{"formula": "In2GeTe6", "sg": "C2/c", "xc": "r²SCAN+rVV10", "hole effective mass along a direction 25° from [101] [m_e]": 0.65, "b-axis hole mass m_h,b [m_e]": 1.6, "hole effective mass along a direction 11° from [10−1] [m_e]": 2.3}
{"formula": "ZrSnSe4", "sg": "Imm2", "xc": "r²SCAN+rVV10", "hole effective mass along the c axis [m_e]": 0.33, "b-axis hole mass m_h,b [m_e]": 0.76, "effective hole mass parallel to a [m_e]": 1.6}
{"formula": "C18H28FeN14O2Se2", "sg": "P-1", "xc": "r²SCAN+rVV10", "hole effective mass at 13° from the b axis [m_e]": 2.1, "hole mass 14° off the bc-plane normal [m_e]": 19}
{"formula": "Fr2Al2As2O7", "sg": "Imm2", "xc": "r²SCAN", "b-axis hole mass m_h,b [m_e]": 3.4, "effective hole mass parallel to a [m_e]": 6.8, "hole effective mass along the c axis [m_e]": 29}
{"formula": "K2NpW3O12", "sg": "R-3m", "xc": "r²SCAN", "valence-band hole effective mass within the ab plane [m_e]": 8.0, "hole effective mass along the c axis [m_e]": 2.1}
{"formula": "AgBSe2", "sg": "P-1", "xc": "r²SCAN+rVV10", "hole effective mass along a direction 10° from [10−1] [m_e]": 0.40, "hole effective mass along a direction 20° from [111] [m_e]": 2.6, "hole effective mass along a direction 22° from [1−11] [m_e]": 4.4}
{"formula": "VBO3", "sg": "P21/m", "xc": "r²SCAN+U", "m* of holes at 7° from the a-axis [m_e]": 4.5, "b-axis hole mass m_h,b [m_e]": 6.3, "hole effective mass at 7° from the c* axis [m_e]": 20}